First-principles data

With DFT-PBEsol, we obtain for Cd1 O3 Sn1 (space group R-3c, No. 167) (-1% biaxial strain parallel to (0001)) a median optical transition energy of 7.530 eV, a ΔE vs. the undeformed cell of 2.847 meV per atom and an average of the two in-plane principal stresses (tension taken as positive) of -3.520 GPa.
With DFT (r2SCAN), we obtain for In1 La2 Rh5 Zn2 (space group P4/mbm, No. 127) a La-site Vzz of 10.9 ×10²¹ V/m², an asymmetry parameter of the electric field gradient at La of 0.22, a La NQCC (absolute value) of 54.3 MHz, a position of the highest-frequency peak in the lanthanum NQR spectrum of 11.6 MHz, a Zn-site Vzz of -6.35 ×10²¹ V/m² and an asymmetry parameter of the electric field gradient at Zn of 0.48.
With HSE12s, we obtain for C8H6N2S6 (space group P2_1/c, No. 14) (at a pressure of 2 GPa) a calculated bandgap of 0.93 eV.
Calculations on Ba1 O8 Sr3 V2 (space group Amm2, No. 38) with hybrid DFT (HSE06) yield a largest local spin magnetic moment μ_spin of 0.955 μ_B.
With r²SCAN + spin-orbit coupling, we obtain for Co2 Ni4 Zn1 (space group C2/m, No. 12) a magnetic hardness parameter κ of 0.97, a BH_max limit of 159 kJ/m³ and a μ₀M_spin of 0.90 T.
With DFT (r2SCAN), we obtain for Eu1 Tl3 (space group Pm-3m, No. 221) a bulk modulus of 38 GPa.
Calculations on BaCa3Se4 (space group P4/mmm) with r²SCAN+rVV10 shifted to the HSE06 gap yield a refractive index n (λ → ∞) of 2.24, an ion-clamped dielectric constant of 5.01, a n at 589 nm of 2.36, a birefringence in the long-wavelength limit of 0.002, an optical anisotropy Δn (589 nm) of 0.004 and a constringence of 13.
Calculations on BiCrO4 (space group P2/c) with r²SCAN+U+rVV10 yield a NN Cr–O separation of 1.63 Å and a NN Bi–O separation of 2.15 Å.
With DFT (r2SCAN), we obtain for orthorhombic perovskite YGaO3 an electron mass parallel to the a-axis of 0.42 m_e, an electron effective mass along c of 0.50 m_e and an electron mass parallel to the b-axis of 0.53 m_e.
With HSE06 + spin-orbit coupling, we obtain for conduction electrons in vacancy-ordered double perovskite Rb2PdBr6 (space group Fm-3m, No. 225) a thermopower at room temperature for a doping level of 1e+18 cm⁻³ of -478 μV K⁻¹, a thermopower at room temperature for a doping level of 1e+19 cm⁻³ of -284 μV K⁻¹, a thermopower at room temperature for a doping level of 1e+20 cm⁻³ of -114 μV K⁻¹ and a thermopower at room temperature for a doping level of 1e+21 cm⁻³ of -29 μV K⁻¹.
Calculations on BaIr2O6 (space group P-31m) with MACE-MPA-0 (machine-learned potential) yield an enthalpy of formation of -1.44 eV per atom.
Calculations on In1 N3 Sc2 (space group I4/mmm, No. 139) with DFT (r2SCAN) yield an average volume per atom of 11.8 Å³/atom.
Calculations on F5 K1 Li1 Tm1 (space group P2_1/c, No. 14) with DFT (r2SCAN) yield a root-mean-square displacement of K along one axis at 298 K of 0.114 Å, a root-mean-square displacement of Li along one axis at 298 K of 0.120 Å, a root-mean-square displacement of Tm along one axis at 298 K of 0.076 Å and a root-mean-square displacement of F along one axis at 298 K of 0.110 Å.
With r²SCAN+rVV10, we obtain for non-crystalline 62Al2O3–38Y2O3 (mol%) (remark: a learned potential made the glass) a specific heat capacity in the harmonic approximation at 500 K of 0.723 J/(g K) and a specific heat capacity in the harmonic approximation at 600 K of 0.754 J/(g K).
Calculations on wurtzite ZnO (space group P63mc) (on the r2SCAN structure) with HISS yield a calculated lowest direct bandgap of 3.45 eV. Measurements on ZnO (P63mc) find a band gap of 3.3 eV (298 K).
With r²SCAN+rVV10, we obtain for Cu2 La1 O4 S2 Sb2 (space group I4/mmm, No. 139) a hyperbolic window width of 0.52 eV and an average imaginary part of the interband relative permittivity (800–2500 nm) of 1.7.
With DFT (r2SCAN), we obtain for Cs1 H3 O6 P2 (space group P-1, No. 2) a low-frequency dielectric constant of 7.9.
With r²SCAN+rVV10, we obtain for cubic Mg2Si(110)/tetragonal AgInTe2(110) a work of separation (WoS) of 1.30 J/m^2, a shortest nearest-neighbor distance across the interface of 2.49 Å and an interfacial dipole shift of -0.48 eV.
Calculations on tetragonal KAgO(110)/orthorhombic Ta3N5(001) with r²SCAN+rVV10 yield a work of separation (WoS) of 1.68 J/m^2, a shortest nearest-neighbor distance across the interface of 2.11 Å and an interfacial dipole shift of -3.03 eV.
Calculations on In3AlAs4 (space group P-43m) with r²SCAN+rVV10 yield a mean coefficient of linear thermal expansion at 1000 K of 5.6 ×10⁻⁶ K⁻¹ and a mean coefficient of linear thermal expansion at 1300 K of 5.6 ×10⁻⁶ K⁻¹.
Calculations on Ga1 H4 Na1 (space group Cmcm, No. 63) with DFT (r2SCAN) yield an elastic stiffness C11 of 31.8 GPa, an elastic stiffness C12 of 7.6 GPa, an elastic stiffness C13 of 2.9 GPa, an elastic stiffness C22 of 33.5 GPa, an elastic stiffness C23 of 8.3 GPa and an elastic stiffness C33 of 38.7 GPa.
With DFT (r2SCAN), we obtain for Au1 O3 Y1 (space group P2_1/m, No. 11) (T/K = 600) a lattice thermal conductivity of 7.0 W/mK, a kL (no isotope scattering) of 7.0 W/mK, a lattice thermal conductivity including grain-boundary scattering (100 nm grains) of 5.2 W/mK, a lattice thermal diffusivity αL of 2.3 mm²/s, a heat capacity at constant volume (Cv) of 3.02 MJ/(m³ K) and a heat-capacity-weighted anharmonic phonon linewidth as a percentage of frequency of 2.6.
With HSE06 + spin-orbit coupling, we obtain for Ge2 S1 Se1 (space group P2_1/m, No. 11) a σ/τ (undoped, 900 K) of 0.0016 ×10¹⁸ per Ω m s.
Calculations on Ba1 Ge2 Li2 Mg2 (space group R-3m, No. 166) with DFT (r2SCAN) yield a Li-site Vzz of 0.26 ×10²¹ V/m², an asymmetry parameter of the electric field gradient at Li of 0.00, a Li NQCC (absolute value) of 0.252 MHz, a position of the highest-frequency peak in the lithium NQR spectrum of 0.126 MHz, a Ba-site Vzz of -6.30 ×10²¹ V/m² and an asymmetry parameter of the electric field gradient at Ba of 0.00.